Within r2SCAN, ZrPtSi2 (space group R-3m) is found to have a lowest zone-centre optic mode frequency (negative when imaginary) of 127.8 cm^-1, an ab-plane electron-phonon resistivity at 300 K of 24.24 μΩ cm, a phonon-induced electrical resistivity in the c direction at 300 K of 17.83 μΩ cm, an e-ph coupling constant of 0.254 and an electron mean free path λ (300 K) of 13.80 nm.

Within r2SCAN, SnN2 (space group Pa-3) is found to have a lowest zone-centre optic mode frequency (negative when imaginary) of 154.1 cm^-1, an average lattice thermal conductivity at 300 K of 56.64 W m-1 K-1 and a direction-averaged lattice contribution to the thermal conductivity at 300 K with every element isotopically pure of 64.16 W m-1 K-1.

Within EAM (force field), Ta4Mo (space group I4/m) is found to have a lowest zone-centre optic mode frequency (negative when imaginary) of 102.6 cm^-1.

Within r2SCAN+D3(BJ)-ATM, KLaS2 (space group P63/mmc) is found to have a lowest zone-centre optic mode frequency (negative when imaginary) of 38.79 cm^-1, a mean clamped-ion dielectric constant of 4.380, an isotropically averaged refractive index n(λ → ∞) of 2.093 and a ne − no of -0.253.

Be3ZnSe4 (space group P-43m) (pressure: 2.5 GPa) was studied in HSE06, where its lowest zone-centre optic mode frequency (negative when imaginary) equals 105.4 cm^-1.

PdSnBi2 (space group Cmmm) was studied in PET-OMat-S (machine-learned potential), where its lowest zone-centre optic mode frequency (negative when imaginary) equals 47.68 cm^-1.

Within PET-OMat-S (machine-learned potential), ordered K0.5Na0.5TlSi (space group P4mm) is found to have a lowest zone-centre optic mode frequency (negative when imaginary) of 58.14 cm^-1.

Within PBEsol, ScHfIrPd (space group F-43m) is found to have a lowest zone-centre optic mode frequency (negative when imaginary) of 92.09 cm^-1, an e-ph coupling constant of 0.557 and an electron mean free path λ (300 K) of 4.717 nm.

Ba3SrAu2O4Cl2 (space group Cm) was studied in PBEsol, where its lowest zone-centre optic mode frequency (negative when imaginary) equals 40.49 cm^-1, its mean clamped-ion dielectric constant equals 3.818 and its isotropically averaged refractive index n(λ → ∞) equals 1.954.

Within HSE06, Cs2MnCl4Br2 (space group I4/mmm) is found to have a lowest zone-centre optic mode frequency (negative when imaginary) of 36.34 cm^-1.

Within PBEsol, W3NP (space group I4/mcm) is found to have a lowest zone-centre optic mode frequency (negative when imaginary) of -78.80 cm^-1.

Within PBEsol, SrCu2SiSe2Te2 (space group C2) (lattice fixed to that of BaCu2SiSe2Te2) is found to have a lowest zone-centre optic mode frequency (negative when imaginary) of 42.63 cm^-1.

Within PBEsol, MgZrF6 (space group C2/m) is found to have a lowest zone-centre optic mode frequency (negative when imaginary) of 25.61 cm^-1, a mean clamped-ion dielectric constant of 2.038 and an isotropically averaged refractive index n(λ → ∞) of 1.428.

Within PBEsol, MgHgZnS3 (space group Cm) is found to have a lowest zone-centre optic mode frequency (negative when imaginary) of 43.20 cm^-1.

Within r2SCAN, K2AcYSe4 (space group P2/m) is found to have a lowest zone-centre optic mode frequency (negative when imaginary) of 58.80 cm^-1, a mean clamped-ion dielectric constant of 4.714 and an isotropically averaged refractive index n(λ → ∞) of 2.171.

SrNiCuZn (space group R3m) was studied in HSE06, where its lowest zone-centre optic mode frequency (negative when imaginary) equals 66.47 cm^-1.

Within PBEsol, Ba3Lu4O9 (space group R32) (+1.8% shear deformation between [11-20] and [1-100]) is found to have a lowest zone-centre optic mode frequency (negative when imaginary) of 17.81 cm^-1, a mean clamped-ion dielectric constant of 4.421 and an isotropically averaged refractive index n(λ → ∞) of 2.103.

Within r2SCAN, LiRhS2 (space group P-3m1) is found to have a lowest zone-centre optic mode frequency (negative when imaginary) of 178.4 cm^-1, a mean clamped-ion dielectric constant of 11.67 and an isotropically averaged refractive index n(λ → ∞) of 3.416.

Within PET-MAD-S 1.6 (machine-learned potential), LaRuIn5 (space group P4/mmm) is found to have a lowest zone-centre optic mode frequency (negative when imaginary) of 60.22 cm^-1.

Within r2SCAN, chalcopyrite Ga0.5Al0.5N (ε_biax = -2.25% in the (001) plane) is found to have a lowest zone-centre optic mode frequency (negative when imaginary) of 218.2 cm^-1, an average lattice thermal conductivity at 300 K of 112.4 W m-1 K-1, a 300 K lattice thermal conductivity (LTC) transverse to the c axis of 108.7 W m-1 K-1, a lattice thermal conductivity in the c direction at 300 K of 119.9 W m-1 K-1 and a direction-averaged lattice contribution to the thermal conductivity at 300 K with every element isotopically pure of 119.3 W m-1 K-1.

Within LDA, MoNiCu2 (space group P4mm) is found to have a lowest zone-centre optic mode frequency (negative when imaginary) of 149.8 cm^-1.

Within r2SCAN, K3In2Br5 (space group I4/mmm) (+3.38% shear deformation between [110] and [001]) is found to have a lowest zone-centre optic mode frequency (negative when imaginary) of 11.93 cm^-1.

Within r2SCAN, beta-SbO2 (space group C2/c) is found to have a lowest zone-centre optic mode frequency (negative when imaginary) of 88.73 cm^-1, an average lattice thermal conductivity at 300 K of 10.82 W m-1 K-1 and a direction-averaged lattice contribution to the thermal conductivity at 300 K with every element isotopically pure of 10.86 W m-1 K-1.

Sn3SSe5 (space group R3) (+2.4% shear deformation between [1-100] and [11-20]) was studied in rVV10, where its lowest zone-centre optic mode frequency (negative when imaginary) equals 54.59 cm^-1.